Calculated properties

We ran r2SCAN+rVV10 on cesium ruthenium rhodium phosphide (Cs2Ru3Rh3P5) [Imm2] and found that its density is 6.53 g/cm³, its E_coh per atom is 5.13 eV per atom and its Fermi-level density of states is 0.251 per eV per atom.